DFT results

formula & symmetry & theory & result \\
\hline
LiAlB2O5 & C2/c & r²SCAN & average net Bader charge per Li atom 0.91 e; average net Bader charge per Al atom 2.58 e; average net Bader charge per B atom 2.43 e; average net Bader charge per O atom -1.67 e \\
nickel chromate (NiCrO4) & C2/m & r2SCAN+U & average net Bader charge per Ni atom 1.45 e; average net Bader charge per Cr atom 2.22 e; average net Bader charge per O atom -0.92 e \\
MnFe4 & Fmmm & r²SCAN & average net Bader charge per Mn atom 0.13 e; average net Bader charge per Fe atom -0.03 e \\
high-temperature tetragonal La2NiO4 & - & r2SCAN+U & average net Bader charge per La atom 2.10 e; average net Bader charge per Ni atom 1.26 e; average net Bader charge per O atom -1.37 e \\
Mn3Al9Ge & P6_3/mmc & r²SCAN & average net Bader charge per Mn atom -1.76 e; average net Bader charge per Al atom 0.73 e; average net Bader charge per Ge atom -1.31 e \\
Ba2Pd & R3m & r2SCAN+rVV10 & average net Bader charge per Ba atom 0.81 e; average net Bader charge per Pd atom -1.62 e \\
CaCu3Se3 & R-3 & r²SCAN & average net Bader charge per Ca atom 1.47 e; average net Bader charge per Cu atom 0.42 e; average net Bader charge per Se atom -0.91 e \\
V3Sb2S6 & P6_3/mcm & r²SCAN & average net Bader charge per V atom 1.45 e; average net Bader charge per Sb atom 0.50 e; average net Bader charge per S atom -0.89 e \\
Ru2FeGa & P4/mmm & r²SCAN & average net Bader charge per Ru atom -0.53 e; average net Bader charge per Fe atom 0.55 e; average net Bader charge per Ga atom 0.50 e \\